DFT results

## cesium rubidium gold bromide CsRb2AuBr4 (space group No. 139)
r²SCAN+rVV10 results
cell volume V (16 atoms): 619.8 Å³

## SmSbTe (space group No. 129)
r²SCAN results
unit-cell volume (Z = 2): 176.5 Å³

## ordered CaSe0.2S0.8 (space group No. 139)
r²SCAN results
unit cell volume: 474.2 Å³
number of atoms in the cell: 20

## intermetallic Ta3Pd6Hg2 (space group No. 59)
r²SCAN+rVV10 results
conventional cell volume: 366.3 Å³
number of atoms in the cell: 22